Simulation summary

Calculations on Sc2Pt2Sn in P4/mbm with DFT-r2SCAN yield a spectral width of the hyperbolic regime of 0.00 eV and an avg. Im ε_inter for λ from 800 to 2500 nm of 39.

Calculations on YSc4O in Cmcm with DFT-r2SCAN yield a spectral width of the hyperbolic regime of 0.00 eV and an avg. Im ε_inter for λ from 800 to 2500 nm of 29.

With DFT-r2SCAN, we obtain for RhPt3B2 in C2/m a spectral width of the hyperbolic regime of 0.00 eV and an avg. Im ε_inter for λ from 800 to 2500 nm of 23.

Calculations on LaMgGa6 in Pmm2 with DFT-r2SCAN yield a spectral width of the hyperbolic regime of 0.00 eV and an avg. Im ε_inter for λ from 800 to 2500 nm of 83.

With DFT-r2SCAN, we obtain for CaRh2Zn2B in P4/mmm a spectral width of the hyperbolic regime of 0.00 eV and an avg. Im ε_inter for λ from 800 to 2500 nm of 20.

With DFT-r2SCAN, we obtain for Sc5Ir4Ga in P4/mmm a spectral width of the hyperbolic regime of 0.00 eV and an avg. Im ε_inter for λ from 800 to 2500 nm of 49.

With r2SCAN+rVV10, we obtain for In3Ga2Bi4 in C2/m a spectral width of the hyperbolic regime of 0.00 eV and an avg. Im ε_inter for λ from 800 to 2500 nm of 72.

Calculations on Sr2CaPt4Sn3 in P-4m2 with DFT-r2SCAN yield a spectral width of the hyperbolic regime of 0.00 eV and an avg. Im ε_inter for λ from 800 to 2500 nm of 34.

With DFT-r2SCAN, we obtain for Ti5NbAl4 in P4/mmm a spectral width of the hyperbolic regime of 0.03 eV and an avg. Im ε_inter for λ from 800 to 2500 nm of 41.

Calculations on MgZn6Ga6 in P6/mmm with DFT-r2SCAN yield a spectral width of the hyperbolic regime of 0.00 eV and an avg. Im ε_inter for λ from 800 to 2500 nm of 117.